DFT results

When InHfSbO6 [P-31c] is calculated with r²SCAN, the per-axis rms displacement of In atoms from equilibrium at 0 K is 0.033 Å, the per-axis rms displacement of Hf atoms from equilibrium at 0 K is 0.030 Å, the per-axis rms displacement of Sb atoms from equilibrium at 0 K is 0.029 Å and the per-axis rms displacement of O atoms from equilibrium at 0 K is 0.053 Å.

When Ba2TaWO6 [Fm-3m] is calculated with r2SCAN+U, the per-axis rms displacement of Ba atoms from equilibrium at 0 K is 0.035 Å, the per-axis rms displacement of Ta atoms from equilibrium at 0 K is 0.025 Å, the per-axis rms displacement of W atoms from equilibrium at 0 K is 0.025 Å and the per-axis rms displacement of O atoms from equilibrium at 0 K is 0.057 Å.

We ran r²SCAN on hcp Al [P63/mmc] and found that its per-axis rms displacement of Al atoms from equilibrium at 0 K is 0.057 Å.

We ran r²SCAN on ZnCu2SiSe3S [Cm] and found that its per-axis rms displacement of Cu atoms from equilibrium at 0 K is 0.053 Å, its per-axis rms displacement of Zn atoms from equilibrium at 0 K is 0.049 Å, its per-axis rms displacement of Si atoms from equilibrium at 0 K is 0.048 Å, its per-axis rms displacement of Se atoms from equilibrium at 0 K is 0.041 Å and its per-axis rms displacement of S atoms from equilibrium at 0 K is 0.050 Å.